Simulation summary

- hexagonal WS2 (0001) on top of cubic InSb (111)A: r2SCAN+rVV10 work of separation per unit area 0.33 J m⁻², minimum distance across the interface d_min 3.33 angstrom
- Ca6AgAu3 in P21/m: r²SCAN average volume per atom 29.2 A^3/atom
- Pd9BiSb2 in P4/mmm: r²SCAN ratio of absorption cross-section to particle volume for a small sphere suspended in water at wavelengths of 400 to 700 nm 14 μm²/μm³, ratio of absorption cross-section to particle volume for a small sphere suspended in water at wavelengths of 700 to 1350 nm 4.4 μm²/μm³
- rock-salt SrS in Fm-3m, La on Sr's site, in the growth that favours it most: r2SCAN+rVV10 with HSE06 band edges (remark: further charges may be stable) formation energy E_f of the defect with charge +1 for a Fermi level at the top of the valence band -2.71 eV, formation energy E_f of the defect with charge -1 for a Fermi level at the top of the valence band 4.64 eV
- Pd14AuSb in Amm2: r²SCAN magnetization 0.12 T, P(E_F) -49 %
- MoW3Te8 in Imm2: rev-vdW-DF2 formation energy -0.10 eV/atom
- AgBiSe2 in Fdd2: r2SCAN+rVV10 zz component of the Se electric-field-gradient tensor in its principal axis system 14.8 ×10²¹ V/m², EFG asymmetry parameter η at the Se site 0.82
- Pd3Ga2Al8 in Cmmm: r²SCAN ρ × λ (worst axis) 29.6 ×10⁻¹⁶ Ω m²
- Ba2ScPd3As4 in P-4m2: r²SCAN mean Bader charge on barium atoms 1.30 e, mean Bader charge on scandium atoms 1.58 e, mean Bader charge on palladium atoms -0.43 e, mean Bader charge on arsenic atoms -0.72 e
- Ti4NiAg in P4/mmm, at the lattice parameters of Ti4NiCu: r²SCAN average nearest-neighbor distance ⟨d_NN⟩ 2.654 angstrom, avg. NN distance at the Ag site (12 neighbors) 2.857 angstrom
- Sc5GaTe4 in I4/m: HSE theoretical bandgap 0.00 eV
- WNiP2 in P63/mmc: r²SCAN incompressibility 205 GPa
- Sr2Ca2Bi2O in I4/mmm: r2SCAN+rVV10 zz component of the Sr electric-field-gradient tensor in its principal axis system -0.36 ×10²¹ V/m², EFG asymmetry parameter η at the Sr site 0.00, absolute value of eQV_zz/h at the strontium nucleus 2.64 MHz, highest pure quadrupole resonance frequency of strontium 0.441 MHz, zz component of the Ca electric-field-gradient tensor in its principal axis system -4.01 ×10²¹ V/m², EFG asymmetry parameter η at the Ca site 0.08
- Y6GaAl2 in Immm: r²SCAN ρ × λ (worst axis) 79.7 ×10⁻¹⁶ Ω m²
- BaDyCuTe3 in Cmcm: r²SCAN incompressibility 39 GPa
- SrNiPdGa2 in I-4m2: r²SCAN formation energy -0.54 eV/atom
- Ba3Fe2SnO9 in P-3m1: GGA-PBEsol elastic Debye temperature θ_D 515.9 K
- Ca4Sn5Ge2 in P2/m: r²SCAN formation energy -0.52 eV/atom
- w-BN in P63mc, Si-on-N substitution: DD-RSH-CAM E(0/1−) - E_VBM 3.25 eV, E_CBM - E(0/1−) 4.12 eV
- FeGaAl in I4mm, double counting: fixed, bands: r2scan, kelvin: 600: r2SCAN+DMFT at 600 K with a fixed double counting, paramagnetic DMFT spectral gap in the paramagnetic state 0.0 eV, largest long-lived local moment of the paramagnet along a single axis from dynamical mean-field theory 0.10 μB, maximum DMFT instantaneous local moment √⟨m_z²⟩ 1.66 μB
- CsCu(BF4)2 in R-3: r²SCAN average volume per atom 14.8 A^3/atom
- Pt2ZrO6 in P-31m: r²SCAN nearest-neighbour Pt–O distance 2.01 angstrom, nearest-neighbour Zr–O distance 2.12 angstrom
- Fe2AlB2 in Cmmm: r²SCAN absorptive part of the interband relative permittivity at 0.5 eV 13, absorptive part of the interband relative permittivity at 0.75 eV 11, absorptive part of the interband relative permittivity at 1 eV 9.8, absorptive part of the interband relative permittivity at 1.25 eV 12, absorptive part of the interband relative permittivity at 1.5 eV 19, absorptive part of the interband relative permittivity at 2 eV 15
- LaZn2Ge2 in P-3m1: r²SCAN c-axis resistivity–mean free path product 13.21 10⁻¹⁶ Ω m²